When R-phase BiFeO₃ is calculated with PBE (remark: not the ground state), the unit-cell volume (hexagonal axes, Z = 6) is 370.2 Å³. When SrPbLa₄O₈ (Amm2) is calculated with PBE, the unit-cell volume (Z = 2) is 504.1 Å³. When Zn2MgWO6 (P21/c) is calculated with SevenNet-l3i5 (machine-learned potential), the unit-cell volume (20 atoms) is 217.2 Å³. We ran PBE+U on LiAsVO₄ (Cmcm) and found that its unit-cell volume is 320.9 Å³ and its number of formula units Z is 4. When TaNb₂N₃ (Amm2) is calculated with PET-OMat-S (machine-learned potential), the unit-cell volume (12 atoms) is 132.7 Å³ and the volume per atom is 11.06 Å³. We ran r2SCAN on rock-salt ThN (Fm3̄m) and found that its unit-cell volume is 138.1 Å³, its number of atoms in the cell is 8 and its volume per atom is 17.26 Å³. When ordered Cs₀.₅K₀.₅Cl₀.₅I₀.₅ (R3m) is calculated with r2SCAN, the unit-cell volume (hexagonal axes) is 522.0 Å³ and the number of atoms in the cell is 12. When YPt2Ge2 (C2/m) is calculated with r2SCAN, the unit-cell volume (Z = 2) is 186.2 Å³. We ran r2SCAN on MgNiIrAl (F4̄3m) and found that its unit-cell volume (16 atoms) is 213.3 Å³. When BaSbPO2 (P4/mmm) is calculated with MACE-MPA-0 (machine-learned potential), the unit-cell volume (5 atoms) is 98.28 Å³ and the volume per atom is 19.66 Å³. When Sr3CrMn2O9 (R3m) is calculated with PBE+U, the unit-cell volume (hexagonal axes, 45 atoms) is 561.1 Å³. When tetragonal zircon BiVO₄ is calculated with LDA, the unit-cell volume (24 atoms) is 332.5 Å³. We ran r2SCAN+rVV10 on BaCdPF (P4/nmm) and found that its unit-cell volume (Z = 2) is 176.6 Å³. We ran r2SCAN on LiHoIn2 (Fm-3m) and found that its unit-cell volume is 371.8 Å³ and its number of atoms in the cell is 16. We ran r2SCAN on CsTaP2 (C2/c) and found that its unit-cell volume (16 atoms) is 582.1 Å³. We ran HSE06 on SrTe₃ (P4̄2₁m) and found that its unit-cell volume is 265.3 Å³ and its number of formula units Z is 2. We ran r2SCAN+rVV10 on CsKTlCl₃ (P2₁/m) and found that its unit-cell volume is 411.7 Å³ and its number of atoms in the cell is 12. When AlHf₃N₅ (Cm) is calculated with r2SCAN, the unit-cell volume (Z = 2) is 218.0 Å³ and the volume per atom is 12.11 Å³. When OsVO₄ (Cmmm) is calculated with r2SCAN+U, the unit-cell volume (Z = 2) is 125.2 Å³. We ran r2SCAN on Cs₂Cd₂O₃ (P2₁/c) and found that its unit-cell volume (14 atoms) is 289.8 Å³ and its volume per atom is 20.70 Å³. When SmNi₃Sn₂ (P6̄2m) is calculated with PBE, the unit-cell volume (Z = 3) is 324.9 Å³. When Mg2TaN2 (P-3m1) is calculated with vdW-DF-cx, the unit-cell volume (5 atoms) is 62.40 Å³. We ran PBEsol on HfNb₃Si₂C₆ (P3m1) and found that its unit-cell volume is 156.0 Å³ and its number of formula units Z is 1. When Ag₂ScRuO₅ (P2/c) is calculated with r2SCAN, the unit-cell volume is 1030 Å³, the number of formula units Z is 8 and the volume per atom is 14.30 Å³.